r²SCAN run on WRh₂Pt₆ (P4₂/mnm) finished: atomic volume = 14.9 Å3/atom
r²SCAN run on Mo₂CoNiPt₃ (P2₁/m) finished: atomic volume = 14.1 Å3/atom
SevenNet-l3i5+D3(BJ) (machine-learned potential) run on ordered Sn₀.₇₅Ge₀.₂₅O₂ (C222) finished: atomic volume = 13.1 Å3/atom
r²SCAN+rVV10 run on Zn3NiTe5 (Cmc21) finished: atomic volume = 26.0 Å3/atom
r²SCAN+rVV10 run on CsRbK2H4 (I4/mmm) finished: atomic volume = 26.0 Å3/atom
r²SCAN run on Gd2CrN2H2 (I4/mmm) finished: atomic volume = 11.5 Å3/atom
r²SCAN run on RbRhH₄ (P1̄) finished: atomic volume = 13.8 Å3/atom
r²SCAN+rVV10 run on KGa3I8 (C2/m) finished: atomic volume = 43.2 Å3/atom
r²SCAN run on Zr₄FeSi (P4/mcc) finished: atomic volume = 19.3 Å3/atom
r²SCAN+SOC run on Au₃P₂ (P4̄m2) finished: atomic volume = 18.1 Å3/atom
HSE12s+SOC run on Cs₂RbPF₆ (Fm3̄m) finished: atomic volume = 20.3 Å3/atom
r²SCAN run on Cu24Ti4Mo3ReSe32 (I-42m) finished: atomic volume = 22.0 Å3/atom